When MgNiO$_3$(01$\bar{1}$2) surface [R$\bar{3}$] (top layer O, then O and Mg, from the bulk band edges) is calculated with r2SCAN+U, the surface electron affinity χ is 4.95 eV. We ran r2SCAN+rVV10 on non-crystalline 80TeO$_2$·15Li$_2$O·5Nb$_2$O$_5$ (remark: a learned potential made the glass) and found that its ⟨Z*⟩ of Li is 1.17 e, its ⟨Z*⟩ of Nb is 5.78 e, its ⟨Z*⟩ of O is -2.12 e and its ⟨Z*⟩ of Te is 4.15 e. We ran HSE06 on a lanthanum atom occupying a hafnium lattice site adjacent to a lanthanum atom occupying a hafnium lattice site (La$_{\mathrm{Hf}}$–La$_{\mathrm{Hf}}$) in monoclinic HfO$_2$ and found that its binding energy of the complex ((La$_{\mathrm{Hf}}$–La$_{\mathrm{Hf}}$)′′ from La$_{\mathrm{Hf}}$′ + La$_{\mathrm{Hf}}$′, energy cost of separating the pair) is -0.07 eV. We ran r2SCAN on the In 3d XPS peak of ψ-Au$_3$In$_2$ (reference: indium, in space group 139) and found that its BE relative to E$_F$ is 444.03 eV, its core-level ΔE$_b$ is 0.13 eV, its initial-state shift is 0.06 eV and its core-hole screening contribution to the binding energy shift is 0.08 eV. We ran r2SCAN+U on Rb$_3$AgNi$_2$F$_9$ [C2/m] and found that its electron effective mass along [010] is 0.96 m_e, its effective mass of electrons along the ab-plane normal is 1.5 m_e and its effective electron mass in the a direction is 8.3 m_e. When Pd$_2$Ge(10$\bar{1}$1) (P$\bar{6}$2m) grown on AgScO$_2$(01$\bar{1}$2) (R$\bar{3}$m) is calculated with r2SCAN+rVV10, the shortest interatomic distance across the interface is 1.87 Å and the interface dipole potential step ΔV is 0.88 eV. We ran PET-OMAD-S+D3(BJ) (machine-learned potential) on In$_2$GaAl$_3$Sb$_6$ [P$\bar{4}$m2] and found that its softest optical mode frequency at q = 0 (negative if unstable) is 35.26 cm⁻¹, its directionally averaged lattice thermal conductivity κ$_L$ at 300 K is 9.759 W m-1 K-1, its phonon thermal conductivity κ$_{ph}$ in the plane normal to c at 300 K is 10.85 W m-1 K-1, its lattice thermal conductivity in the c direction at 300 K is 7.587 W m-1 K-1 and its mean κ$_{lat}$ of the monoisotopic crystal at T = 300 K is 9.825 W m-1 K-1. We ran r2SCAN on Si$_3$C [P$\bar{4}$m2] and found that its Si RMS displacement per axis at 0 K is 0.046 Å and its C RMS displacement per axis at 0 K is 0.054 Å.